Simulation summary

When a neutral vacant Cu site in Al<sub>2</sub>CuPt<sub>2</sub>Ru (P-4m2) (24 atoms per supercell, pure elements as reference) is calculated with r²SCAN, the formation enthalpy is 1.08 eV.
We ran HSE on Nd<sub>4</sub>Na<sub>5</sub>Ge<sub>4</sub>O<sub>16</sub>F (I-4) (remark: 4f levels left out) and found that its calculated minimum direct band gap is 5.62 eV.
We ran r²SCAN on SnAl<sub>3</sub>Zn<sub>4</sub>Ba<sub>2</sub> (P-4m2) and found that its Ba 5d PDOS at E<sub>F</sub> (states/eV/Ba atom) is 0.57, its Zn 3d PDOS at E<sub>F</sub> (states/eV/Zn atom) is 0.013, its Al 3p PDOS at E<sub>F</sub> (states/eV/Al atom) is 0.56, its Sn 5s PDOS at E<sub>F</sub> (states/eV/Sn atom) is 0.049 and its Sn 5p PDOS at E<sub>F</sub> (states/eV/Sn atom) is 0.37.
We ran r²SCAN+U on PdCu<sub>3</sub>Tl<sub>2</sub>F<sub>12</sub> (C2) and found that its convex hull distance ΔE<sub>hull</sub> is 28 meV atom⁻¹, its ρ is 5.49 g/cm3 and its spin-orbit-corrected formation energy per atom is -1.810 eV/atom.